{"compound": "hexagonal intermetallic RhCo3", "space_group": "P-6m2", "method": "GGA-PBE", "magnetic moment [μB per formula unit]": 5.63}
{"compound": "RbK2P", "space_group": "Fm-3m", "method": "LAK", "total magnetic moment [μB per formula unit]": 0.00}
{"compound": "monoclinic zirconium vanadium selenide ZrVSe4", "space_group": "P2/m", "method": "rev-vdW-DF2", "magnetic moment [μB per formula unit]": 1.10}
{"compound": "rhombohedral lanthanum yttrium oxide La3YO6", "space_group": "R-3", "method": "PBE0", "magnetic moment [μB/formula unit]": 0.00}
{"compound": "cubic barium zirconium fluoride BaZrF6", "space_group": "Fm-3m", "method": "r²SCAN", "total spin moment [μB/formula unit]": 0.00}
{"compound": "trigonal potassium scandium telluride K2Sc9Te12", "space_group": "P-31m", "method": "r2SCAN+rVV10", "total spin moment [μB/formula unit]": 0.00}
{"compound": "trigonal vanadium tin sulfide VSnS4", "space_group": "P3m1", "method": "r²SCAN", "remark": "another spin order may be lower", "magnetic moment per formula unit [μB]": 1.00}
{"compound": "cubic cesium arsenide Cs3As", "space_group": "Im-3", "method": "r2SCAN+rVV10", "magnetic moment [μB per formula unit]": 0.00}